r2SCAN+rVV10 predicts that CaMgS4Sn (Pnma) has a conventional cell volume of 673.7 Å³, a number of atoms in the cell of 28 and a volume per atom of 24.06 Å³.
GGA-PBEsol gives rocksalt InP (Fm-3m) a unit-cell volume (Z = 4) of 162.5 Å³ and a volume per atom of 20.31 Å³.
GGA-PBEsol predicts that BaPdSb2 (Cmcm) has a volume of the unit cell of 438.5 Å³ and a number of atoms in the cell of 16.
MACE-MPA-0 (machine-learned potential) gives CaGaRh (P4/nmm) a volume of the unit cell (6 atoms) of 127.8 Å³.
GGA-PBEsol gives HfMoN (I-4m2) a conventional cell volume of 157.3 Å³ and a number of atoms in the cell of 12.
WC predicts that GeK3Se3 (C2/m) has a unit cell volume of 860.3 Å³ and a number of atoms in the cell of 28.
GGA-PBEsol gives ordered SnSe0.25Te0.75 (P4/mmm) a cell volume (8 atoms) of 239.7 Å³.
MACE-MPA-0 (machine-learned potential) predicts that GeIn4O8 (C2/m) has a volume of the unit cell (Z = 2) of 367.6 Å³.
DFT-LDA gives HgSe2Zn (P3m1) a unit cell volume of 98.35 Å³, a number of formula units Z of 1 and a volume per atom of 24.59 Å³.
HISS predicts that Hg3Mg3S4Te2 (P3m1) has a unit cell volume (Z = 1) of 326.7 Å³.
GGA-PBEsol gives LiLuOS (P4/nmm) a unit-cell volume of 117.4 Å³, a number of formula units Z of 2 and a volume per atom of 14.67 Å³.
LAK predicts that Cu3Au-type Ni3Pt has a unit cell volume of 50.19 Å³ and a number of atoms in the cell of 4.
r2SCAN meta-GGA gives GeI3K (R3m) a volume of the unit cell (hexagonal axes, Z = 3) of 659.0 Å³.
r2SCAN meta-GGA predicts that Cu4ThY2 (Immm) has a unit cell volume of 289.4 Å³ and a number of atoms in the cell of 14.
GGA-PBE predicts that Ba2CaO9Ti3 (Amm2) has a cell volume V of 387.8 Å³, a number of atoms in the cell of 30 and a volume per atom of 12.93 Å³.
r2SCAN meta-GGA predicts that BN4Sc2Y (Pmmm) has a unit cell volume (8 atoms) of 88.13 Å³.
HSE06 hybrid DFT gives Sr2Cu (I4/mmm) a cell volume V of 220.6 Å³, a number of atoms in the cell of 6 and a volume per atom of 36.77 Å³.
PET-OMAD-S (machine-learned potential) gives In3P2Sb (P3m1) a unit cell volume of 169.3 Å³, a number of formula units Z of 1 and a volume per atom of 28.22 Å³.
MACE-MPA-0 (machine-learned potential) gives NbNi2Si3 (Cm) a cell volume of 171.3 Å³ and a number of atoms in the cell of 12.
r2SCAN+rVV10 gives Li2MgIr2 (I4/mmm) a unit-cell volume of 149.2 Å³, a number of formula units Z of 2 and a volume per atom of 14.92 Å³.
SevenNet-0+D3(BJ) (machine-learned potential) predicts that C3H3N7O3 (P-1) (remark: doubtful: it relaxed to a cell whose proportions differ from the given one's by over 8%) has a cell volume (32 atoms) of 365.2 Å³.
vdW-DF2 predicts that Ba2PdSe (R-3m) has a unit cell volume (hexagonal axes, 12 atoms) of 469.9 Å³.
r2SCAN+rVV10 gives La3Rb3Se7Sr (R3m) a conventional cell volume (hexagonal axes, Z = 3) of 1402 Å³.
MEAM (force field) predicts that Ir (Im-3m) has a unit cell volume of 29.85 Å³ and a number of atoms in the cell of 2.